DFT results

At the r²SCAN level, Nb2PdBa3O9 (space group P-3m1) shows a density of 6.61 g/cm³, an energy above competing phases of 30 meV/atom and a cohesive energy of 6.06 eV/atom.

According to r2SCAN+rVV10, As2TeS2 (space group C2) has a density of 4.52 g/cm³, an energy above competing phases of 44 meV/atom and a cohesive energy of 3.04 eV/atom.